Calculated properties

SCAN+rVV10 predicts that Ag2Hg6BiSbO12 [R-3] (remark: doubtful: the cell and its end members may not have kept one structure) has a mixing energy relative to AgHg3SbO6 and AgHg3BiO6 in the R-3c structure of 1.228 meV atom⁻¹.